Simulation summary

- melt-quenched amorphous 52.4Al<sub>2</sub>O<sub>3</sub>–38.1Y<sub>2</sub>O<sub>3</sub>–9.5ZrO<sub>2</sub> (mol%): r²SCAN+rVV10 (remark: a learned potential made the glass) density 4.20 g/cm³